We ran r2SCAN+rVV10 on amorphous Si71Li29 oxide (remark: a learned potential made the glass) and found that its Born effective charge averaged over Li atoms is 1.06 e, its Born effective charge averaged over O atoms is -1.64 e and its Born effective charge averaged over Si atoms is 3.19 e. We ran r2SCAN+rVV10 on glassy Ge–Te–Se (23 at.% Ge, 9 at.% Te and 68 at.% Se) (remark: a learned potential made the glass) and found that its Born effective charge averaged over Ge atoms is 2.38 e, its Born effective charge averaged over Se atoms is -0.89 e and its Born effective charge averaged over Te atoms is 0.63 e. We ran r2SCAN+rVV10 on glassy Hf₀.₅₄Si₀.₃₆Al₀.₁Ox (remark: a learned potential made the glass) and found that its Born effective charge averaged over Al atoms is 2.95 e, its Born effective charge averaged over Hf atoms is 4.71 e, its Born effective charge averaged over O atoms is -2.09 e and its Born effective charge averaged over Si atoms is 3.44 e. When amorphous Si89Zr11 oxynitride with 40% N is calculated with r2SCAN+rVV10 (remark: a learned potential made the glass), the Born effective charge averaged over N atoms is -2.26 e, the Born effective charge averaged over O atoms is -1.92 e, the Born effective charge averaged over Si atoms is 3.31 e and the Born effective charge averaged over Zr atoms is 4.32 e. We ran r2SCAN+rVV10 on amorphous Ti30Ga29Ge21Si20 oxide (remark: a learned potential made the glass) and found that its Born effective charge averaged over Ga atoms is 3.03 e, its Born effective charge averaged over Ge atoms is 3.57 e, its Born effective charge averaged over O atoms is -1.96 e, its Born effective charge averaged over Si atoms is 3.55 e and its Born effective charge averaged over Ti atoms is 4.30 e. When amorphous In61Zn24W15 oxide is calculated with r2SCAN+rVV10 (remark: a learned potential made the glass), the Born effective charge averaged over In atoms is 3.35 e, the Born effective charge averaged over O atoms is -2.16 e, the Born effective charge averaged over W atoms is 5.92 e and the Born effective charge averaged over Zn atoms is 2.22 e. We ran r2SCAN+rVV10 on glassy Zn₀.₄₆In₀.₂₆Si₀.₁₅Ga₀.₁₃Ox (remark: a learned potential made the glass) and found that its Born effective charge averaged over Ga atoms is 2.83 e, its Born effective charge averaged over In atoms is 3.20 e, its Born effective charge averaged over O atoms is -1.97 e, its Born effective charge averaged over Si atoms is 3.21 e and its Born effective charge averaged over Zn atoms is 2.13 e. When glassy InSiZnOx (In:Si:Zn = 88:6:6) is calculated with r2SCAN+rVV10 (remark: a learned potential made the glass), the Born effective charge averaged over In atoms is 3.25 e, the Born effective charge averaged over O atoms is -2.11 e, the Born effective charge averaged over Si atoms is 3.25 e and the Born effective charge averaged over Zn atoms is 2.15 e. When glassy Nb₀.₄₅Ta₀.₃₃Hf₀.₂₂Ox is calculated with r2SCAN+rVV10 (remark: a learned potential made the glass), the Born effective charge averaged over Hf atoms is 5.39 e, the Born effective charge averaged over Nb atoms is 5.96 e, the Born effective charge averaged over O atoms is -2.47 e and the Born effective charge averaged over Ta atoms is 6.22 e. When glassy SiCaOx (Si:Ca = 95:5) is calculated with r2SCAN+rVV10 (remark: a learned potential made the glass), the Born effective charge averaged over Ca atoms is 2.31 e, the Born effective charge averaged over O atoms is -1.62 e and the Born effective charge averaged over Si atoms is 3.21 e. We ran r2SCAN+rVV10 on glassy HfTiOx (Hf:Ti = 74:26) (remark: a learned potential made the glass) and found that its Born effective charge averaged over Hf atoms is 5.14 e, its Born effective charge averaged over O atoms is -2.54 e and its Born effective charge averaged over Ti atoms is 4.85 e. When glassy Sn–Ge–Se (15 at.% Sn, 21 at.% Ge and 64 at.% Se) is calculated with r2SCAN+rVV10 (remark: a learned potential made the glass), the Born effective charge averaged over Ge atoms is 2.50 e, the Born effective charge averaged over Se atoms is -1.52 e and the Born effective charge averaged over Sn atoms is 2.95 e. We ran r2SCAN+rVV10 on amorphous Si62Ge24B14 oxide (remark: a learned potential made the glass) and found that its Born effective charge averaged over B atoms is 2.24 e, its Born effective charge averaged over Ge atoms is 3.21 e, its Born effective charge averaged over O atoms is -1.60 e and its Born effective charge averaged over Si atoms is 3.25 e. We ran r2SCAN+rVV10 on glassy Ti₀.₇₄Hf₀.₁₉Ba₀.₀₇Ox (remark: a learned potential made the glass) and found that its Born effective charge averaged over Ba atoms is 2.98 e, its Born effective charge averaged over Hf atoms is 5.37 e, its Born effective charge averaged over O atoms is -2.58 e and its Born effective charge averaged over Ti atoms is 5.06 e.